Calculated properties

crystal  space group  system  functional  remark  result
orthorhombic Al$_{4}$NP$_{2}$As  Pmm2  -  HSE06  -  calculated maximum bandgap in the neighbourhood of the Fermi energy 1.540 eV; calculated HOMO-LUMO energy gap ΔE$_{HL}$ 1.540 eV
tetragonal Sn$_{2}$LaNaO$_{6}$  P4/mmm  -  PBEsol  -  E$_{f}$ -2.19 eV atom⁻¹
tetragonal Ga$_{5}$CoSr  P4/mmm  -  r2SCAN  -  interband contribution to ε$_{2}$ at 0.5 eV 41; interband contribution to ε$_{2}$ at 0.75 eV 30; interband contribution to ε$_{2}$ at 1 eV 36; interband contribution to ε$_{2}$ at 1.25 eV 39; interband contribution to ε$_{2}$ at 1.5 eV 31; interband contribution to ε$_{2}$ at 2 eV 35
triclinic AlPbAg$_{2}$F$_{8}$  P$\bar{1}$  -  r2SCAN  -  valence-band effective DOS at 300 K 1.9e+20 cm^-3; separation of the two highest valence bands in the VBM spin channel 0.56 eV; splitting between the highest spin-up and highest spin-down valence states 0.44 eV
C2ZnN2S2  P21/c  -  HSE06+D3(BJ)  -  minimum optical phonon frequency ω$_{min}$ at the Γ point (imaginary modes negative) 26.37 cm^-1
triclinic CuY$_{2}$Ge$_{4}$O$_{12}$  P$\bar{1}$  -  r2SCAN  -  elastic stiffness constant C$_{11}$ 133 GPa; elastic stiffness constant C$_{12}$ 75.1 GPa; elastic stiffness constant C$_{13}$ 85.0 GPa; elastic stiffness constant C$_{22}$ 174 GPa; elastic stiffness constant C$_{23}$ 84.4 GPa; elastic stiffness constant C$_{33}$ 196 GPa
orthorhombic InAgRb$_{2}$As$_{2}$  Ibam  -  r2SCAN+rVV10  -  hull distance 28 meV atom⁻¹; cohesive energy (E$_{coh}$) 2.73 eV atom⁻¹; D$_{calc}$ 5.28 g/cm3
monoclinic Al$_{24}$MnCr  C2/m  -  r2SCAN  -  Cr 3d projected DOS at the Fermi level (states/eV per Cr atom) 0.72; Mn 3d projected DOS at the Fermi level (states/eV per Mn atom) 0.51; Al 3p projected DOS at the Fermi level (states/eV per Al atom) 0.15
cubic Sc$_{4}$O  Pm$\bar{3}$m  neutral O self-interstitial ($\mathrm{O_{i}}$), 35-atom host supercell  TM  -  mean density of states in a window of roughly ±0.4 eV centred on E$_{F}$ 1.313 states/eV per atom
Ag2MgSiSe4  I-42m  at 300 K  r2SCAN+rVV10  -  a-axis lattice thermal conductivity of a single 100 nm grain 0.69 W m-1 K-1; lattice thermal conductivity along the b axis within a single 100 nm grain 0.69 W m-1 K-1; single-grain lattice thermal conductivity κ$_{l}$ (c axis, 100 nm grain) 0.42 W m-1 K-1
NiSb$_{2}$ (110)/BAs (110)  -  -  r2SCAN+rVV10  this method failed a lab check: work of separation  work of separation W$_{sep}$ 1.24 J/m^2
monoclinic FeBa$_{2}$N$_{2}$  C2/m  -  r2SCAN  -  E$_{f}$ -0.65 eV atom⁻¹
tetragonal PbCs$_{2}$Cl$_{2}$At$_{2}$  I4/mmm  at p = 3 GPa  PET-MAD-S 1.6 (machine-learned potential)  -  minimum optical phonon frequency ω$_{min}$ at the Γ point (imaginary modes negative) 21.74 cm^-1
tetragonal AlCuPt$_{2}$Sr  I$\bar{4}$m2  -  r2SCAN  -  mean atoms-in-molecules (AIM) charge on Sr 1.42 e; mean atoms-in-molecules (AIM) charge on Pt -1.70 e; mean atoms-in-molecules (AIM) charge on Cu 0.12 e; mean atoms-in-molecules (AIM) charge on Al 1.87 e
amorphous ZrO$_{2}$ with a Mo$_{3}$Cu metal gate  -  -  r2SCAN with HSE06 band edges  a learned potential made the glass; doubtful  p-type SBH 3.89 eV
trigonal Ti$_{3}$S$_{2}$Se$_{4}$  P3m1  ε$_{biax}$ = -0.5% in the (0001) plane  rVV10  -  mean atomic volume 21.4 Å^3/atom
tetragonal InCo$_{2}$Ta$_{2}$  P4/mbm  -  r2SCAN  -  ħω_p 2.29 eV; Fermi velocity v$_{F}$ (rms) 3.32 ×10⁵ m/s; λ × ρ$_{0}$ 32.6 ×10⁻¹⁶ Ω m²; lowest Drude plasma frequency 1.67 eV; maximum plasma frequency 3.19 eV; resistivity–mean free path product along the best axis 17.3 ×10⁻¹⁶ Ω m²
C14H8Cu2N14  P21/c  -  r2SCAN+rVV10  -  number of electrons in occupied 3d states per Cu atom 9.2; centroid of the occupied Cu 3d PDOS (E$_{VBM}$ = 0) -2.30 eV; number of electrons in occupied 2p states per C atom 2.4; centroid of the occupied C 2p PDOS (E$_{VBM}$ = 0) -5.02 eV; number of electrons in occupied 2p states per N atom 3.8; centroid of the occupied N 2p PDOS (E$_{VBM}$ = 0) -4.00 eV
orthorhombic AuLaBaSe$_{2}$S  Cmcm  -  r2SCAN + spin-orbit coupling  -  intrinsic a-axis conductivity per unit relaxation time (σ$_{a}$/τ) at T = 900 K 0.00024 ×10¹⁸ per Ω m s; intrinsic b-axis conductivity normalised by the relaxation time τ at 900 K 0.00012 ×10¹⁸ per Ω m s; relaxation-time-normalized electrical conductivity of the undoped crystal parallel to the c axis at 900 K 9.6e-05 ×10¹⁸ per Ω m s
Cu2CdSiS2Te2  Fmm2  (110) surface, 11.5 Å film  PBEsol  -  surface formation energy 0.43 J/m^2
tetragonal NpMg$_{3}$N$_{4}$  I4/mmm  -  r2SCAN  -  electron DOS mass m$_{de}$ 5.7 m₀; CB effective density of states at 300 K 3.4e+20 cm^-3; ΔE to next CB (same spin) 0.00 eV; effective mass of holes 1.8 m₀; valence-band density-of-states effective mass 4.6 m₀; valence-band effective DOS at 300 K 2.5e+20 cm^-3
amorphous Zr62Ni21Ta17  -  -  r2SCAN  a learned potential made the glass  material density 8.438 g/cm3; average coordination number Z 12.398; mean bond length 3.037 Å; formation energy -0.042 eV atom⁻¹
LaH2I  R-3m  +4.5% shear strain between [11-20] and [1-100]  TASK  -  calculated E$_{g}$^dir 3.603 eV
monoclinic NdSr$_{2}$SbO$_{6}$  P2$_{1}$/c  -  HSE06  4f levels left out  calculated energy gap 5.55 eV
orthorhombic BaB$_{4}$S$_{7}$  Pmn2$_{1}$  -  r2SCAN  -  first-neighbor distance r(B–S) 1.89 Å; first-neighbor distance r(Ba–S) 3.22 Å
V4Pt2CN  P-3m1  -  r2SCAN  -  CIELAB lightness L* 85; CIELAB red-green coordinate a* 0.00; color parameter b* 6; chroma in the CIE L*a*b* colour space 6
monoclinic IrCrO$_{5}$(010) slab  C2  -  r2SCAN  -  surface formation energy 0.73 J/m^2
trigonal MnVCAs  P$\bar{3}$m1  -  r2SCAN  -  resistivity–mean free path product along the worst axis 27.2 ×10⁻¹⁶ Ω m²
K3AgMg2F9  C2/m  -  r2SCAN shifted to the HSE06 gap  -  index of refraction along b at a wavelength of 589 nm 1.48; refractive index at 29° from [001] at a wavelength of 589 nm 1.48; principal refractive index at 589 nm (31° from a) 1.54
La2Zn4Ga3Si  P-4m2  -  r2SCAN  metallic, and in good metals electrons carry most of the heat  longitudinal elastic wave velocity (v$_{l}$) 4.47 km/s; sound velocity v$_{T}$ (shear mode) 2.44 km/s; mean sound velocity v$_{m}$ 2.72 km/s; Debye temperature (Θ$_{D}$) 302 K; glass limit of κ$_{lat}$ 0.72 W m-1 K-1
InPO$_{4}$ (010) grown on MgCN$_{2}$ (01$\bar{1}$2)  -  -  r2SCAN+rVV10 with HSE06 band edges  -  VBO (InPO$_{4}$ − MgCN$_{2}$) -1.75 eV; CBO (InPO$_{4}$ − MgCN$_{2}$) -2.25 eV
Cr3SnS8  R-3m  -  r2SCAN  -  ω$_{p}$,mid/ω$_{p}$,max (principal values) 1; solar-weighted absorptance of a planar surface 67 %; daylight transmittance at a film thickness of 10 nm 62 %; −ε′/ε″ (633 nm) 0.00; reflectance R at λ = 633 nm 25 %; ΔR between polarizations at 633 nm 0 points